First-principles data

r2SCAN gives MnAg₂O₃ (C2/m) a volume per atom of 12.5 Å³/atom.
r2SCAN gives RuNbLaGe₂ (I-4m2) an interband ε2 at 3 eV of 16 and an interband ε2 at 5 eV of 8.3.
r2SCAN predicts that Cu2MnSiSe2Te2 (Fmm2) has a formation energy of -0.36 eV per atom.
PBEsol+SOC gives IrNa₂F₆ (P-31m) (under an applied pressure of 5 GPa) a calculated smallest direct gap of 0.418 eV.
r2SCAN+U predicts that NiCa₂TeO₆ (P2₁/c) has a K0 of 151 GPa.
DD-RSH-CAM gives Se vacancy in BaSe3 (P-421m) (site 4e at 0.19 0.69 0.48) (remark: further charges may be stable) a (+/0) donor level above the valence band of 0.40 eV and a (+/0) donor level below the conduction band of 1.75 eV.
r2SCAN+U gives VMgRb₂F₆ (Fm-3m) a DOS effective mass md* of the conduction band of 0.30 m₀, a 300 K effective density of conduction-band states NC of 4.1e+18 cm^-3, a CB1–CB2 separation within the CBM spin channel of 0.67 eV, an energy distance to the bottom of the conduction band of opposite spin of 0.31 eV, an effective mass of a hole (m*h) of 20 m₀ and a mh* (DOS) of 27 m₀.
r2SCAN+rVV10 gives amorphous As17Sb13Se44Te26 (remark: a learned potential made the glass) a density of 5.11 g/cm^3.
r2SCAN+rVV10 shifted to the HSE06 gap gives ScPoI (Pmmn) a calculated absorption onset relative to the band gap of 0.55 eV, a direct absorption onset at α = 10 μm⁻¹ of 2.21 eV, an absorption coefficient at 589 nm from direct transitions of 7.7 per μm and a photovoltaic efficiency limit of a 0.5 μm film from direct optical transitions of 17.7 %.
r2SCAN+rVV10 gives GaCuGeP₃ (C2) a calculated VBM–CBM gap of 0.00 eV.
r2SCAN gives Al₉Y₂La (R-3m) an interband ε2 at 3 eV of 18 and an interband ε2 at 5 eV of 5.9.
PBEsol predicts that Fe₆MnGe (P-6m2) (+2.4% uniaxial strain parallel to [11-20]) (remark: doubtful) has a volume per atom of 10.9 Å³/atom.
PBEsol predicts that MoRu (Pmmn) has a unit-cell parameter a of 2.695 angstrom, a unit-cell parameter b of 4.436 angstrom, a unit-cell parameter c of 4.817 angstrom, a density of 11.36 g/cm^3 and an average nearest-neighbor distance of 2.644 angstrom.
HISS+SOC gives Pb₅Se₄Te (R-3m) ((0001)-plane biaxial strain: -2%) a strain energy Es of 5.609 meV atom⁻¹ and an average in-plane normal stress (+ tensile, − compressive) of -1.461 GPa.
r2SCAN+rVV10 with HSE06 band edges gives tetragonal MgF₂(100) grown on tetragonal CdSnAs₂(101) a hole barrier from the film into the substrate of -6.16 eV and an electron barrier from the substrate into the film of 3.28 eV.
r2SCAN predicts that F interstitial migration in monoclinic ZrO₂ (P2₁/c) (-1 charge state) (remark: The lowest form's or the saddle's largest moves, in the smaller cell and then in HSE06, add up to over 0.8 Å, so HSE06's value is less sure) has a barrier to migration along the (1 0 0) plane of 1.44 eV and an upper-bound estimate of the three-dimensional migration energy barrier of 2.29 eV.
r2SCAN + spin-orbit coupling predicts that conduction electrons in HgBaS₂ (Pmc2₁) has a peak τ-scaled power factor σS²/τ at room temperature of 2.8 ×10¹⁰ W/(m K² s), a peak τ-scaled power factor σS²/τ at 600 K of 6.8 ×10¹⁰ W/(m K² s) and a peak τ-scaled power factor σS²/τ at 900 K of 11 ×10¹⁰ W/(m K² s).
r2SCAN predicts that LiCmW2O8 (P-1) has a hull distance of 0.0 meV atom⁻¹, an atomization energy per atom of 6.35 eV per atom, a density of 8.07 g/cm^3, a net magnetic moment of 0.00 μB per formula unit and a spin-orbit-corrected formation energy per atom of -2.667 eV per atom.
PET-OMat-S (machine-learned potential) predicts that Al₄GaN₂As₃ (I-4m2) (remark: without LO-TO splitting) has an ω_max(Γ) of 525 cm^-1.
r2SCAN+rVV10 predicts that cubic Si(100) covered by c-BN(100) has an ideal work of separation (W_sep) of 3.06 J m⁻², a smallest cross-interface atomic separation of 1.74 angstrom and an interface dipole potential of 1.71 eV.
r2SCAN+U predicts that Ni₄ZnO₅ (Immm) has a me*[100] of 0.30 m₀, a conduction-band effective mass along c of 0.31 m₀ and an effective mass of electrons along the crystallographic b axis of 0.31 m₀.
r2SCAN+rVV10 predicts that IrLiCs₂Cl₆ (P-3m1) has a minimum Ir–Cl interatomic distance of 2.37 angstrom, a minimum Li–Cl interatomic distance of 2.51 angstrom and a minimum Cs–Cl interatomic distance of 3.56 angstrom.
r2SCAN+rVV10 predicts that LaGa2P3 (Pc) has a volume per atom of 22.5 Å³/atom.
PBEsol gives Pd₂WTiSi₂ (P2₁/m) a formation energy of -0.61 eV per atom.